DFT results

Compound, Symmetry, Method, Result
C10H18P2Pb, C2/c, r2SCAN+rVV10, field gradient Vzz (Pb) 13.5 ×10²¹ V/m²; field gradient's asymmetry (Pb) 0.18; field gradient Vzz (P) -8.42 ×10²¹ V/m²; field gradient's asymmetry (P) 0.39
Ba2Pd6AgGe, C2/m, r²SCAN, mean Bader basin volume (Ba) 26.4 Å³; mean Bader basin volume (Pd) 21.7 Å³; mean Bader basin volume (Ag) 22.4 Å³; mean Bader basin volume (Ge) 16.7 Å³
C1 Ga1 Hf1 Sc2, "P4/mmm, no. 123", r²SCAN, unscreened plasma energy of free electrons 3.27 eV; least unscreened plasma energy over polarisations 3.10 eV; lowest plasmon 0.81 eV; interband onset 1.09 eV; width of clear window above plasmon 0.28 eV; sunlight absorbed by an opaque piece 53 %
Al1 Cu1 Nb1 Zn1, "Pmmm, no. 47", r²SCAN, unscreened plasma energy of free electrons 4.43 eV; least unscreened plasma energy over polarisations 3.94 eV; lowest plasmon 16.82 eV; sunlight absorbed by an opaque piece 51 %; daylight through a 10 nm film 33 %; width of hyperbolic range 0.00 eV